DFT results

tetragonal Ru₂Sn₃ by r²SCAN → average Bader volume of Ru 19.0 Å³, average Bader volume of Sn 19.2 Å³
NaLiSnBr₄ (space group Imma, No. 74) by r²SCAN+rVV10 → average Bader volume of Na 9.4 Å³, average Bader volume of Li 4.1 Å³, average Bader volume of Sn 23.3 Å³, average Bader volume of Br 41.9 Å³
Hf₄C₂S (space group R3̄m, No. 166) by r²SCAN → average Bader volume of Hf 15.1 Å³, average Bader volume of C 14.2 Å³, average Bader volume of S 20.4 Å³
Ba₂GeSe (space group Cmcm, No. 63) by r²SCAN+rVV10 → average Bader volume of Ba 30.1 Å³, average Bader volume of Ge 36.5 Å³, average Bader volume of Se 43.0 Å³
Sr₃Fe₂RuO₉ (space group P3̄m1, No. 164) by r²SCAN+U → average Bader volume of Sr 15.5 Å³, average Bader volume of Fe 6.9 Å³, average Bader volume of Ru 9.3 Å³, average Bader volume of O 12.1 Å³
Hf2Ni2Bi (space group P4/mbm) by r²SCAN → average Bader volume of Hf 14.6 Å³, average Bader volume of Ni 16.4 Å³, average Bader volume of Bi 25.5 Å³
Nb₅FeRu₁₀B₄ (space group P4/m, No. 83) by r²SCAN → average Bader volume of Nb 12.7 Å³, average Bader volume of Fe 10.6 Å³, average Bader volume of Ru 15.7 Å³, average Bader volume of B 7.2 Å³
Tl₂RuCl₆ (space group I4/mmm, No. 139) by r²SCAN+rVV10 → average Bader volume of Tl 28.7 Å³, average Bader volume of Ru 12.3 Å³, average Bader volume of Cl 26.0 Å³